ordered SbSe0.5S1.5 in Cm; r2SCAN+rVV10 (remark: doubtful: it includes the strain energy of another functional's geometry); alloy formation enthalpy from the C2/m parent compounds SbSe2 and SbS2 -2.544 meV/atom